Calculations on hafnium platinum sulfide (HfPt3S8) (space group P-3m1) with DFT-LDA yield a calculated smallest valence-to-conduction band gap at the same k-point of 0.907 eV.